Calculated properties

BaZnGa (P6̄m2) by r2SCAN meta-GGA (remark: the magnetic order is undecided) -> net magnetic moment 0.22 μB per formula unit
MnAg3S4 (I-42m) by TM -> net moment per formula unit 2.0 μB
NbAsS₅ (P1̄) by r2SCAN+rVV10 -> total magnetic moment per formula unit 0.00 μB
KBaCu₂Ti₂S₆ (Amm2) by r2SCAN meta-GGA (remark: the magnetic order is undecided) -> magnetic moment per formula unit 1.00 μB
LiCr₂IO₆ (R3) by DFT (PBEsol) -> total spin moment 0.00 μB per formula unit
indium arsenide (InAs) by HSEsol -> total spin moment 0.00 μB per formula unit
Sc₃AsO₆ (P2₁/m) by r2SCAN+rVV10 -> magnetic moment 0.00 μB per formula unit
Ba₂CrSbSO₅ (I4mm) by DFT (PBEsol) (remark: another spin order may be lower) -> total spin moment per formula unit 3.0 μB